niobium arsenide (space group #109) by revPBE0 => unit-cell volume (8 atoms) 138.2 Å³